Simulation summary

DFT-PBEsol gives Sr3In4O9 (R32) a C44 of 22.64 GPa, a highest zone-center phonon frequency of the computed cell of 630.1 cm⁻¹, a νH of 0.353, a polycrystalline P-wave velocity of 5.356 km/s, a S-wave velocity of the polycrystalline material of 2.551 km/s and a Debye temperature from elastic constants of 349.7 K.
DFT (r2SCAN) gives Ba2CuSbO6 (I4/mmm) an electronic density of states N(EF) with SO coupling of 0.07 per eV per atom.
DFT (r2SCAN) predicts that KNa2NpO5 (Immm) has an electric field gradient Vzz at K of 2.48 ×10²¹ V/m², a η of the EFG at K of 0.07, a magnitude of CQ(K) of 3.62 MHz, a highest K NQR frequency of 1.81 MHz, an electric field gradient Vzz at Na of 1.35 ×10²¹ V/m² and a η of the EFG at Na of 0.75.
DFT (r2SCAN) predicts that K4SiO4 (P21/c) has a conduction-band density-of-states effective mass of 0.50 m_e, a conduction band effective density of states Nc at room temperature of 8.8e+18 cm^-3, a splitting between the lowest and second-lowest conduction bands of 1.32 eV, an effective mass (holes) of 20 m_e, a DOS effective mass m*_DOS (holes) of 18 m_e and an effective density of states in the valence band at room temperature of 2e+21 cm^-3.
HSE06 with spin–orbit coupling gives conduction-band electrons in MgZrO3 (R-3) an absolute Seebeck coefficient S(T = 300 K) at doping level N = 1e+18 cm⁻³ of -789 μV K⁻¹, an absolute Seebeck coefficient S(T = 300 K) at doping level N = 1e+19 cm⁻³ of -591 μV K⁻¹, an absolute Seebeck coefficient S(T = 300 K) at doping level N = 1e+20 cm⁻³ of -392 μV K⁻¹ and an absolute Seebeck coefficient S(T = 300 K) at doping level N = 1e+21 cm⁻³ of -194 μV K⁻¹.
DFT (r2SCAN) gives La2Pt4GeP3 (P-4m2) a mean ε2 over 800–2500 nm (interband only, no Drude term) of 23.
DFT (r2SCAN) gives Mn2BiTe (P-6m2) an electric field gradient Vzz at Mn of -0.91 ×10²¹ V/m², a η of the EFG at Mn of 0.00, a magnitude of CQ(Mn) of 7.29 MHz, a highest Mn NQR frequency of 2.19 MHz, an electric field gradient Vzz at Bi of -51.6 ×10²¹ V/m² and a η of the EFG at Bi of 0.00.
r2SCAN+rVV10 with HSE06 band edges gives F-43m BAs(111)B on P63/mmc InSe(0001) a VBM of BAs relative to InSe of 0.46 eV and a CBM of BAs relative to InSe of 1.09 eV.
DFT (r2SCAN) gives MnFePt2 (Cmmm) a mean Bader charge on manganese atoms of 0.96 e, a mean Bader charge on iron atoms of 0.80 e and a mean Bader charge on platinum atoms of -0.88 e.
DFT-PBEsol gives the (11-20) facet of LiRuO3 (R-3c) (d_slab = 5.1 Å) a DOS within ~0.2 eV of EF of 0.626 states/eV per atom.
DFT (r2SCAN) predicts that Y6Rh5Cu (Cmmm) has a Fermi-level density of states of 0.52 per eV per atom.
mBEEF gives KNa4Br5 (Immm) an effective mass of electrons of 0.37 m_e.
DFT (r2SCAN) predicts that Zr2Zn (I4/mmm) has a root-mean-square displacement of Zr along one axis at 298 K of 0.089 Å and a root-mean-square displacement of Zn along one axis at 298 K of 0.114 Å.
rev-vdW-DF2 predicts that AlCl3 (C2/m) has a ΔEf of -1.72 eV per atom. In the lab, AlCl3 (C2/m) shows a formation enthalpy of -704.2 kJ/mol (298.15 K).
DFT (r2SCAN) predicts that HfZrZn4 (Immm) has a C11 of 231 GPa, a C12 of 82.3 GPa, a C13 of 56.5 GPa, a C22 of 173 GPa, a C23 of 79.0 GPa and a C33 of 233 GPa.
DFT (r2SCAN) gives Ge2Ta2O8(SO4) (Cc) a ΔEf of -2.20 eV per atom.
r2SCAN+rVV10 with HSE06 band edges predicts that a vacancy on the Se sublattice (VSe) in Cd4TeSe2S (I-42m) (remark: further charges may be stable) has a charge-state transition level (+2/0) referenced to the VBM of 0.86 eV and a charge-state transition level (+2/0) under the CBM of 0.69 eV.
r2SCAN+rVV10 gives the Fd-3m LuIr2(110)/P2/c Lu2WO6(001) interface a shortest nearest-neighbor distance across the interface of 2.11 Å and an interface dipole of 0.53 eV.
r2SCAN with HSE06 band edges predicts that a Sr substitutional on Ba (SrBa) in palmierite-type Ba3(PO4)2 (3a site (0, 0, 0), most favorable growth conditions for the defect) (remark: further charges may be stable) has a ΔEf(q = 0) with the Fermi energy at the VBM of 0.03 eV, a ΔEf(q = -1) with the Fermi energy at the VBM of 7.24 eV and a ΔEf(q = -2) with the Fermi energy at the VBM of 14.83 eV.
r2SCAN+D3(BJ) predicts that Sn4S4Se3Te (Pm) has a lattice parameter a of 6.536 Å, a cell length b of 3.784 Å and a lattice parameter c of 12.31 Å.
DFT (r2SCAN) gives ZrRhIn (P-62m) a Fermi-level density of states of 0.69 per eV per atom.
DFT (LDA) predicts that ZrNiCuAl (F-43m) has a ΔEf of -0.53 eV per atom.
r2SCAN+rVV10 predicts that SrPd2In (Pnma) has a mass per unit volume of 7.66 g/cm³, an E_compound − E_competing phases of 49 meV per atom, an E_coh of 4.02 eV per atom and a Fermi-level density of states of 0.43 per eV per atom.
DFT (r2SCAN) predicts that Mg2CdTe3 (Imm2) (carriers: holes, per-atom: 0.1) has a r2SCAN superconducting transition temperature at a doping of 0.1 holes per atom of 0.3 K, a Tc (anisotropic, r2SCAN, 0.1 holes/atom) of 0.3 K, an electron-phonon coupling strength calculated with r2SCAN at a hole concentration of 0.1 per atom of 0.46 and a logarithmic average phonon frequency ω_log at 0.1 holes per atom in r2SCAN of 4.8 meV.
r2SCAN+rVV10 predicts that Ca7Sb3N2 (I4/mmm) has an electric field gradient Vzz at N of 0.92 ×10²¹ V/m², a η of the EFG at N of 0.00, a magnitude of CQ(N) of 0.455 MHz and a highest N NQR frequency of 0.341 MHz.
r2SCAN+rVV10 shifted to the HSE06 gap predicts that TlIn4Br5 (Immm) has a calculated excess of the optical onset over the energy gap of 0.03 eV, a direct optical absorption onset E_onset at 10 μm⁻¹ of 2.77 eV, a direct contribution to the absorption coefficient at 589 nm of 4.5 per μm and a η_max of an ideal 0.5 μm thick solar cell (direct transitions only) of 27.3 %.
DFT-PBEsol gives ScZrN (P3m1) (remark: without LO-TO splitting) a highest Γ-point phonon frequency of 509 cm⁻¹.
DFT (r2SCAN) gives Mg2CdZnO4 (Cm) (+0.5% biaxial strain parallel to (001)) a lattice parameter a of 12.11 Å, a cell length b of 3.358 Å, a lattice parameter c of 5.766 Å, a mass per unit volume of 4.670 g/cm³, an average nearest-neighbor distance of 1.995 Å and a minimum distance from Cd to its nearest neighbors of 2.144 Å.
hybrid DFT (HSE06) predicts that RbLuZnSe3 (Cmcm) has a calculated minimum direct band gap of 3.14 eV and a calculated E_gap with SO coupling of 3.00 eV.
DD-RSH-CAM predicts that a S substitutional on F (SF) in AgBiF4 (P4/mmm) has a charge-state transition level (0/−1) referenced to the VBM of 3.12 eV and a charge-state transition level (0/−1) under the CBM of 2.98 eV.
OFR2 predicts that L12 MnNi3 (Pm-3m) has a calculated band-gap energy of 0.00 eV. When it is measured, the band gap is 0 eV (ordered fcc, metallic, no gap).
DFT (r2SCAN) predicts that Ir2Zn5 (C2/c) has a C46 of -8.4 GPa.